DFT results

Calculations on B2GeNp (space group R-3m, No. 166) with DFT-LDA yield a unit cell volume (hexagonal axes) of 533.9 Å³ and a number of atoms in the cell of 36. Calculations on Nb2PtS4Se2 (space group P3m1, No. 156) with HSE06+D3(BJ) yield a unit cell volume of 168.6 Å³ and a number of atoms in the cell of 9. With r2SCAN+rVV10, we obtain for BiHf2 (space group C2/m, No. 12) a unit cell volume of 278.2 Å³, a number of atoms in the cell of 12 and a volume per atom of 23.18 Å³. With r²SCAN, we obtain for O3Pb2 (space group P21/c, No. 14) a unit cell volume of 312.6 Å³, a number of atoms in the cell of 20 and a volume per atom of 15.63 Å³. Calculations on Ca2MgSeS2 (space group P3m1) with r²SCAN yield a unit cell volume (Z = 1) of 132.7 Å³. With r2SCAN-L, we obtain for AlCsS2 (space group C2/c, No. 15) a unit cell volume of 489.1 Å³ and a number of atoms in the cell of 16. Calculations on AuMg3Rh (space group Cmcm, No. 63) with r²SCAN yield a unit cell volume of 338.8 Å³, a number of atoms in the cell of 20 and a volume per atom of 16.94 Å³. With HSE06+D3, we obtain for BiBr3 (space group R-3, No. 148) a unit cell volume (hexagonal axes) of 897.2 Å³ and a number of formula units Z of 6. Calculations on CNbSnTi (space group P-3m1, No. 164) with SCAN+rVV10 yield a unit cell volume (8 atoms) of 121.6 Å³. Calculations on AlCNSi (space group P3m1, No. 156) with HSE yield a unit cell volume of 41.40 Å³ and a number of atoms in the cell of 4. Calculations on Si6TaTi2 (space group C222, No. 21) with GGA-PBEsol yield a unit cell volume (Z = 2) of 251.5 Å³. With PBE+D3, we obtain for EuMnO3 (space group Pnma, No. 62) a unit cell volume of 222.8 Å³, a number of atoms in the cell of 20 and a volume per atom of 11.14 Å³. Calculations on Au2Pd2Sn (space group I4/mmm, No. 139) with r2SCAN+SOC yield a unit cell volume (Z = 2) of 170.2 Å³. With HSE, we obtain for InNZr2 (space group R-3m, No. 166) a unit cell volume (hexagonal axes) of 207.5 Å³ and a number of atoms in the cell of 12. With r2SCAN+rVV10, we obtain for CrHgO4 (space group C2/c, No. 15) a unit cell volume of 323.8 Å³ and a number of atoms in the cell of 24. Calculations on CdMgO2 (space group P-4m2, No. 115) with SevenNet-0 (machine-learned potential) yield a unit cell volume of 58.20 Å³ and a number of formula units Z of 1.